According to r2SCAN+U, MgTi2O4 (I41/a) has a crystallographic density Dx of 3.89 g/cm³ and an energy relative to competing phases of -13 meV per atom. Experiment gives MgTi2O4 (spinel, Fd-3m) a density of 4.05 g/cm³ (pycnometry).

At the r2SCANh level, Mg2Ti3O8 (No. 12) shows an E_form of -3.2 eV atom⁻¹.